Formula	Symmetry	Theory	Refractive index at 589 nm (along a)	Refractive index at 589 nm (along b)	Refractive index at 589 nm (along c)
RbGdZnS3	Cmcm	r2SCAN+rVV10 shifted to the HSE06 gap	2.31	2.18	2.32